Calculated properties

- CdCsInTe₃ in C2/c: MS2 cell volume (Z = 16) 3911 Å³